Crystal  Symmetry  Theory  Result  observed
AuZn3  Pm-3n  r2SCAN  ΔE_hull 0.0 meV atom⁻¹; energy of cohesion 2.14 eV per atom; density of states at the Fermi level 0.25 per eV per atom; band-structure Sommerfeld coefficient γ_band 2.32 mJ/(mol K²); mass per unit volume 10.79 g/cm^3; ΔE_f with SOC -0.197 eV per atom  formation enthalpy -93.8 kJ/mol (298 K)
EuCuBi  P63/mmc  r²SCAN+rVV10  ΔE_hull 53 meV atom⁻¹; energy of cohesion 3.66 eV per atom; density of states at the Fermi level 0.17 per eV per atom; band-structure Sommerfeld coefficient γ_band 1.17 mJ/(mol K²); mass per unit volume 9.19 g/cm^3; ΔE_f with SOC -0.607 eV per atom  -
H-phase Ti₂CS  -  r2SCAN  ΔE_hull 0.0 meV atom⁻¹; energy of cohesion 6.41 eV per atom; density of states at the Fermi level 0.24 per eV per atom; band-structure Sommerfeld coefficient γ_band 2.24 mJ/(mol K²); mass per unit volume 4.66 g/cm^3  Sommerfeld coefficient 3.8 mJ/(mol K²) (MAX phase, low-temperature heat capacity), density 4.644 g/cm³ (Ti4C2S2 type, 298 K, theoretical density)
LuNi₂B₂  C2/c  r2SCAN  ΔE_hull 0.0 meV atom⁻¹; energy of cohesion 5.80 eV per atom; density of states at the Fermi level 0.45 per eV per atom; band-structure Sommerfeld coefficient γ_band 5.30 mJ/(mol K²); mass per unit volume 9.02 g/cm^3  -
NiV₂S₅  Cmcm  r²SCAN+rVV10  ΔE_hull 103 meV atom⁻¹; energy of cohesion 4.62 eV per atom; density of states at the Fermi level 0.15 per eV per atom; band-structure Sommerfeld coefficient γ_band 2.80 mJ/(mol K²); mass per unit volume 3.80 g/cm^3  -
LaY₂Ir  Pnma  r2SCAN  ΔE_hull 13 meV atom⁻¹; energy of cohesion 5.40 eV per atom; density of states at the Fermi level 0.81 per eV per atom; band-structure Sommerfeld coefficient γ_band 7.68 mJ/(mol K²); mass per unit volume 7.35 g/cm^3; ΔE_f with SOC -0.565 eV per atom  -
Hf₃Pd₄  R-3  r2SCAN  ΔE_hull 16 meV atom⁻¹; energy of cohesion 5.80 eV per atom; density of states at the Fermi level 0.54 per eV per atom; band-structure Sommerfeld coefficient γ_band 8.96 mJ/(mol K²); mass per unit volume 12.95 g/cm^3; ΔE_f with SOC -0.735 eV per atom  -
YMg2Zn4  Immm  r2SCAN  ΔE_hull 45 meV atom⁻¹; energy of cohesion 2.15 eV per atom; density of states at the Fermi level 0.45 per eV per atom; band-structure Sommerfeld coefficient γ_band 7.42 mJ/(mol K²); mass per unit volume 4.97 g/cm^3  -
TiVMo14  Cmmm  r2SCAN  ΔE_hull 11 meV atom⁻¹; energy of cohesion 5.58 eV per atom; density of states at the Fermi level 0.51 per eV per atom; band-structure Sommerfeld coefficient γ_band 19.2 mJ/(mol K²); mass per unit volume 9.67 g/cm^3  -
ZrGa3  I4/mmm  r2SCAN  ΔE_hull 12 meV atom⁻¹; energy of cohesion 4.06 eV per atom; density of states at the Fermi level 0.26 per eV per atom; band-structure Sommerfeld coefficient γ_band 2.44 mJ/(mol K²); mass per unit volume 7.25 g/cm^3  ZrGa3 (tetragonal, I4/mmm): Sommerfeld coefficient 2.5 mJ/(mol K²)
Ag₂Al  Pnma  r2SCAN  ΔE_hull 20 meV atom⁻¹; energy of cohesion 3.15 eV per atom; density of states at the Fermi level 0.25 per eV per atom; band-structure Sommerfeld coefficient γ_band 1.77 mJ/(mol K²); mass per unit volume 8.17 g/cm^3  Ag2Al (Mg type (hP2), P63/mmc): density 8.12 g/cm³
Ca₂Ni₃IrGe₄  P-4m2  r2SCAN  ΔE_hull 13 meV atom⁻¹; energy of cohesion 4.67 eV per atom; density of states at the Fermi level 0.38 per eV per atom; band-structure Sommerfeld coefficient γ_band 9.0 mJ/(mol K²); mass per unit volume 7.50 g/cm^3; ΔE_f with SOC -0.585 eV per atom  -
InGa₇Sn₂  Cmmm  r2SCAN  ΔE_hull 162 meV atom⁻¹; energy of cohesion 2.72 eV per atom; density of states at the Fermi level 0.35 per eV per atom; band-structure Sommerfeld coefficient γ_band 8.3 mJ/(mol K²); mass per unit volume 6.21 g/cm^3; ΔE_f with SOC 0.164 eV per atom  -
Rb₃LiU₂Te₆  C2/m  r²SCAN+rVV10  ΔE_hull 12 meV atom⁻¹; energy of cohesion 3.78 eV per atom; density of states at the Fermi level 0.21 per eV per atom; band-structure Sommerfeld coefficient γ_band 6.0 mJ/(mol K²); mass per unit volume 5.62 g/cm^3; ΔE_f with SOC -1.200 eV per atom  -
Ce2AgP2N  C2/m  r2SCAN  ΔE_hull 116 meV atom⁻¹; energy of cohesion 4.96 eV per atom; density of states at the Fermi level 0.95 per eV per atom; band-structure Sommerfeld coefficient γ_band 13.44 mJ/(mol K²); mass per unit volume 6.42 g/cm^3  -
Li₆AgBr₈  Fm-3m  r2SCAN  ΔE_hull 21 meV atom⁻¹; energy of cohesion 2.97 eV per atom; density of states at the Fermi level 0.27 per eV per atom; band-structure Sommerfeld coefficient γ_band 9.8 mJ/(mol K²); mass per unit volume 3.95 g/cm^3  -